tetragonal ThCu₄Al₈(211) surface [I4/mmm, No. 139]
functional: DFT-r2SCAN
E_surf: 1.29 J/m2

orthorhombic Sc₂ZrRu₃Si₃ [Amm2, No. 38]
functional: DFT-r2SCAN
incompressibility: 178 GPa